Simulation summary

DFT-LDA run on Ge4Zr5 in P63/mcm finished: magnetic moment per formula unit = 0.00 μB